DFT results

Q: What does DFT (r2SCAN) give for Ca2PdIn3 (Pmm2)?
A: The CIE 1976 lightness is 83, the CIE 1976 a* coordinate is -6, the CIELAB b* is 11 and the colour coordinate C* (CIELAB) is 12.

Task: estimate the DFT (r2SCAN) result for Sc2Au (P-62m).
Answer: CIE 1976 lightness 71, CIE 1976 a* coordinate 7, CIELAB b* -2 and colour coordinate C* (CIELAB) 7

Task: estimate the DFT (r2SCAN) result for CaY3Mg4 (P4/mmm).
Answer: CIE 1976 lightness 77, CIE 1976 a* coordinate 2, CIELAB b* 1 and colour coordinate C* (CIELAB) 2

Q: What does DFT (r2SCAN) give for Mo2MnSnN (P4/mmm)?
A: The CIE 1976 lightness is 80, the CIE 1976 a* coordinate is 0.00, the CIELAB b* is 5 and the colour coordinate C* (CIELAB) is 5.

Q: What does DFT (r2SCAN) give for Ba2LuO4 (I4/mmm)?
A: The CIE 1976 lightness is 57, the CIE 1976 a* coordinate is 2, the CIELAB b* is 54 and the colour coordinate C* (CIELAB) is 54.

Q: What does r²SCAN+rVV10 give for Ba2BiSb (Amm2)?
A: The CIE 1976 lightness is 69, the CIE 1976 a* coordinate is -1, the CIELAB b* is -3 and the colour coordinate C* (CIELAB) is 3.

Q: What does DFT (r2SCAN) give for NdAu2Al2 (P4/nmm)?
A: The CIE 1976 lightness is 75, the CIE 1976 a* coordinate is 6, the CIELAB b* is 7 and the colour coordinate C* (CIELAB) is 9.

Task: estimate the DFT (r2SCAN) result for ZrCoNi2 (P4/mmm).
Answer: CIE 1976 lightness 85, CIE 1976 a* coordinate -4, CIELAB b* 4 and colour coordinate C* (CIELAB) 6

Task: estimate the DFT (r2SCAN) result for CaLaCu2 (P6_3/mmc).
Answer: CIE 1976 lightness 76, CIE 1976 a* coordinate 7, CIELAB b* 7 and colour coordinate C* (CIELAB) 10

Task: estimate the DFT (r2SCAN) result for Ca2Ir3ZnSi4 (P-4m2).
Answer: CIE 1976 lightness 82, CIE 1976 a* coordinate 4, CIELAB b* 18 and colour coordinate C* (CIELAB) 18

Q: What does DFT (r2SCAN) give for Ba2AuGe3 (P-6m2)?
A: The CIE 1976 lightness is 74, the CIE 1976 a* coordinate is 8, the CIELAB b* is 12 and the colour coordinate C* (CIELAB) is 14.

Task: estimate the DFT (r2SCAN) result for PbZr2O2 (I4/mmm).
Answer: CIE 1976 lightness 67, CIE 1976 a* coordinate -1, CIELAB b* -11 and colour coordinate C* (CIELAB) 11

Q: What does DFT (r2SCAN) give for LaAgGa (Imm2)?
A: The CIE 1976 lightness is 80, the CIE 1976 a* coordinate is -1, the CIELAB b* is 3 and the colour coordinate C* (CIELAB) is 3.

Q: What does r²SCAN+rVV10 give for Nb2CSb2 (R-3m)?
A: The CIE 1976 lightness is 78, the CIE 1976 a* coordinate is 1, the CIELAB b* is 0.00 and the colour coordinate C* (CIELAB) is 1.

Task: estimate the DFT (r2SCAN) result for LiCaGa4 (P-6m2).
Answer: CIE 1976 lightness 80, CIE 1976 a* coordinate 2, CIELAB b* -1 and colour coordinate C* (CIELAB) 2

Q: What does DFT (r2SCAN) give for Nb4BBi2 (I4/m)?
A: The CIE 1976 lightness is 78, the CIE 1976 a* coordinate is 2, the CIELAB b* is 3 and the colour coordinate C* (CIELAB) is 4.

Q: What does DFT (r2SCAN) give for Rh4Pt4In (I4/mmm)?
A: The CIE 1976 lightness is 88, the CIE 1976 a* coordinate is -1, the CIELAB b* is 3 and the colour coordinate C* (CIELAB) is 3.

Q: What does DFT (r2SCAN) give for CuGe2P3 (Imm2)?
A: The CIE 1976 lightness is 72, the CIE 1976 a* coordinate is 1, the CIELAB b* is -2 and the colour coordinate C* (CIELAB) is 2.

Q: What does DFT (r2SCAN) give for Fe3Co (Cmme)?
A: The CIE 1976 lightness is 78, the CIE 1976 a* coordinate is 0.00, the CIELAB b* is 2 and the colour coordinate C* (CIELAB) is 2.

Task: estimate the DFT (r2SCAN) result for Ti3CSb (Cmcm).
Answer: CIE 1976 lightness 73, CIE 1976 a* coordinate 1, CIELAB b* 4 and colour coordinate C* (CIELAB) 4

Q: What does DFT (r2SCAN) give for BaAu12 (I4/mmm)?
A: The CIE 1976 lightness is 82, the CIE 1976 a* coordinate is 3, the CIELAB b* is 15 and the colour coordinate C* (CIELAB) is 15.

Task: estimate the DFT (r2SCAN) result for Pd4SiP (Pnma).
Answer: CIE 1976 lightness 77, CIE 1976 a* coordinate 0.00, CIELAB b* 1 and colour coordinate C* (CIELAB) 1

Q: What does DFT (r2SCAN) give for Mn3Fe (Cmcm)?
A: The CIE 1976 lightness is 80, the CIE 1976 a* coordinate is 1, the CIELAB b* is 0.00 and the colour coordinate C* (CIELAB) is 1.

Q: What does DFT (r2SCAN) give for rock-salt HgSe?
A: The CIE 1976 lightness is 73, the CIE 1976 a* coordinate is -2, the CIELAB b* is -8 and the colour coordinate C* (CIELAB) is 8.